{"compound": "orthorhombic Ga2GeTe", "space_group": "Pmn21", "method": "r2SCAN meta-GGA", "ΔH_f [eV atom⁻¹]": -0.20}
{"compound": "Ag2SnSe2S", "space_group": "Cmc21", "method": "r2SCAN+rVV10", "average phonon frequency [cm^-1]": 133, "first-moment Debye temperature [K]": 254, "widest gap in the phonon density of states [cm^-1]": 31, "zero-point vibrational energy (ZPVE) [meV atom⁻¹]": 24.7, "constant-volume specific heat capacity at 298 K [kJ/(kg K)]": 0.272}
{"compound": "VAuGa2", "space_group": "P4/mmm", "method": "r2SCAN + spin-orbit coupling", "V orbital moment for magnetization along the c axis [μB]": -0.024, "m_L(V) with spins along the a direction [μB]": -0.019}
{"compound": "orthorhombic Ag2CuPd", "space_group": "Pmma", "method": "r2SCAN meta-GGA", "shortest Pd–Cu bond length [Å]": 2.60, "shortest Cu–Ag bond length [Å]": 2.75, "shortest Pd–Ag bond length [Å]": 2.77}
{"compound": "AgIn7Te4Se16", "space_group": "I-4", "method": "r2SCAN+rVV10", "net spin moment [μ_B/atom]": 0.07}
{"compound": "monoclinic MoYN3", "space_group": "P21/m", "system": "(010) surface, 3.6 Å film", "method": "HISS", "VBM depth below vacuum [eV]": 5.25}
{"compound": "orthorhombic ZnAuMn4N2", "space_group": "Amm2", "method": "r2SCAN meta-GGA", "average net Bader charge per Mn atom [e]": 1.03, "average net Bader charge per Au atom [e]": -0.66, "average net Bader charge per Zn atom [e]": -0.27, "average net Bader charge per N atom [e]": -1.60}
{"compound": "orthorhombic AlGaSe3", "space_group": "Cmc21", "method": "r2SCAN+rVV10", "interlayer sliding barrier [meV/Å^2]": 3.42}
{"compound": "M′-fergusonite-structured YTaO4(010)–In(101) interface", "method": "r2SCAN+rVV10 with HSE06 band edges", "electron Schottky barrier [eV]": 1.13}
{"compound": "monoclinic Co2PoO3Cl2", "space_group": "P21/m", "method": "r2SCAN+U+rVV10 shifted to the HSE06 gap", "static refractive index n(0)": 2.06, "ε_∞": 4.24, "refractive index at 589 nm": 2.12, "long-wavelength birefringence": 0.111, "birefringence Δn at 589 nm": 0.126, "Abbe number": 24}
{"compound": "cubic AlFeMnNb", "space_group": "F-43m", "system": "(110) surface, 6.2 Å film", "method": "SevenNet-0 (machine-learned potential)", "E_surf [J/m²]": 2.12}
{"compound": "amorphous La49Ti23Zr16Hf12 oxide", "method": "r2SCAN+rVV10", "remark": "a learned potential made the glass", "phonon heat capacity C_v(100 K) in the harmonic approximation [kJ/(kg K)]": 0.170, "phonon heat capacity C_v(150 K) in the harmonic approximation [kJ/(kg K)]": 0.250, "phonon heat capacity C_v(200 K) in the harmonic approximation [kJ/(kg K)]": 0.308, "phonon heat capacity C_v(250 K) in the harmonic approximation [kJ/(kg K)]": 0.350, "phonon heat capacity C_v(300 K) in the harmonic approximation [kJ/(kg K)]": 0.379, "phonon heat capacity C_v(400 K) in the harmonic approximation [kJ/(kg K)]": 0.416}
{"compound": "monoclinic AlCo2La2", "space_group": "C2/c", "method": "r2SCAN meta-GGA", "5d-projected local density of states at the Fermi level per eV per lanthanum atom": 0.53, "4f-projected local density of states at the Fermi level per eV per lanthanum atom": 0.075, "3d-projected local density of states at the Fermi level per eV per cobalt atom": 0.70, "3p-projected local density of states at the Fermi level per eV per aluminum atom": 0.48}
{"compound": "tetragonal CsNaS2H2", "space_group": "I4/m", "method": "HSE06 hybrid DFT", "calculated band gap E_g [eV]": 4.40}
{"compound": "tetragonal GaSrBa", "space_group": "I4mm", "method": "r2SCAN+rVV10", "Ba 5p PDOS per atom integrated over occupied states": 6.0, "barium 5p band centre (filled states only, Fermi level at zero) [eV]": -14.29, "Ga 4s PDOS per atom integrated over occupied states": 1.7, "gallium 4s band centre (filled states only, Fermi level at zero) [eV]": -5.70, "Ga 4p PDOS per atom integrated over occupied states": 3.0, "gallium 4p band centre (filled states only, Fermi level at zero) [eV]": -1.10}
{"compound": "trigonal Pt2TlS3", "space_group": "P-3m1", "system": "at 600 K", "method": "r2SCAN meta-GGA", "κ_L along a [W/(m·K)]": 1.5, "lattice thermal conductivity along the b axis [W/(m·K)]": 1.5, "c-axis phonon thermal conductivity k_ph [W/(m·K)]": 0.18}